Computed values

- La2NiGeO6 (#148): r2SCAN meta-GGA density 7.16 g/cm³, energy above competing phases -3 meV/atom, cohesive energy 6.08 eV/atom
- Ba2Zn2O2SeTe (#156): SevenNet-0 (machine-learned potential) lowest optical phonon at the zone centre (negative if imaginary) 40.20 cm⁻¹
- amorphous Ge18Te47S35: r2SCAN with HSE06's shift (remark: a learned potential made the glass; this method failed a lab check: Tauc gap, between like materials) calculated Tauc gap 0.870 eV
- CuCoF4 (#65), (110) facet, top layer F, then Co, from the bulk band edges: r2SCAN+U surface electron affinity 6.46 eV
- ordered Sr3SbAs0.5P0.5 (#14): r2SCAN+rVV10 shifted to the HSE06 gap refractive index at long wavelengths 2.74, electronic permittivity 7.49, refractive index at 589 nm 3.59, birefringence at long wavelengths 0.069, birefringence at 589 nm 0.231, onset of direct absorption at 1 per μm 1.69 eV
- BaPdSn4 (#63): r2SCAN meta-GGA nearest neighbours (Pd–Sn) 2.67 Å, nearest neighbours (Sn–Sn) 3.02 Å, nearest neighbours (Ba–Sn) 3.46 Å
- RbAuF6 (R-3): r2SCAN meta-GGA hole mass (in the ab plane) 5.1 m_e, hole mass (along c) 9.8 m_e
- calcium scandate (#62), +3.6% shear deformation between [100] and [010]: r2SCAN meta-GGA energy relative to the unstrained cell 3.735 meV/atom, shear stress 2.793 GPa
- NaMg2InF8 (#65): r2SCAN meta-GGA mean Bader basin volume (Na) 7.4 Å³, mean Bader basin volume (Mg) 4.7 Å³, mean Bader basin volume (In) 11.0 Å³, mean Bader basin volume (F) 15.1 Å³
- TiNi3/ZnO(0001) interface: r2SCAN with HSE06 band edges (remark: this method failed its lab check) electron barrier -1.07 eV, hole barrier 3.57 eV
- Sc2Ni3Si5 (#36): r2SCAN meta-GGA interband ε2 (3 eV) 18, interband ε2 (5 eV) 12
- MgCd2Zn3Te6 (#25), neutral Zn vacancy (site 2 of 3), supercell size: 24 atoms: DFT (PBEsol) (remark: doubtful) net spin moment of the cell 0.150 μB, largest spin moment on one atom 0.033 μB
- Cs2SCl6 (#225): r2SCAN+rVV10 distance to the next valence band 0.32 eV
- MgInGaO4 (#74): HSE06 hybrid DFT calculated band gap 3.68 eV
- CaLaPdCu (F-43m): DFT (PBEsol) volume 22.3 Å³/atom
- BeCd3SeTe3 (#8), using the BeZn3SeTe3 cell parameters: HSE06 hybrid DFT calculated band gap 1.93 eV
- Tl6WO12 (#148), +6.75% shear deformation between [11-20] and [0001]: revPBE0 calculated smallest direct gap 2.108 eV, median energy of the optical transitions 6.730 eV
- MnTeO4 (#14): r2SCAN+U mean Bader basin volume (Mn) 10.1 Å³, mean Bader basin volume (Te) 8.8 Å³, mean Bader basin volume (O) 13.1 Å³
- Cu2HgSnSe2S2 (C2): r2SCAN meta-GGA elastic constant (C11) 94.4 GPa, elastic constant (C12) 55.9 GPa, elastic constant (C13) 44.6 GPa, elastic constant (C22) 83.7 GPa, elastic constant (C23) 55.9 GPa, elastic constant (C33) 94.1 GPa
- TmPtIn (#189): r2SCAN meta-GGA field gradient Vzz (In) 4.70 ×10²¹ V/m², field gradient's asymmetry (In) 0.71, quadrupole coupling size (In) 87.7 MHz, highest NQR line (In) 14.0 MHz
- Ag2Pd2Al3 (Imm2): AM05 (remark: doubtful: it includes the strain energy of another functional's geometry) formation energy -0.44 eV/atom
- GeSiTe3 (#147), temperature: 600, bands: hse06, carriers: electrons, doping: 19: strained cells' levels (r2SCAN, without spin-orbit coupling) electrons' deformation potential 1.3 eV
- monoclinic fergusonite lutetium niobate, Lu vacancy: r2SCAN with HSE06 band edges (remark: further charges may be stable) emission width at 300 K (electron capture at charge 0) 0.82 eV
- Sr2ZnAsP (Cmc21), holes: HSE06 with spin–orbit coupling highest power factor over relaxation time (300 K) 4.8 ×10¹⁰ W/(m K² s), highest power factor over relaxation time (600 K) 16 ×10¹⁰ W/(m K² s), highest power factor over relaxation time (900 K) 29 ×10¹⁰ W/(m K² s)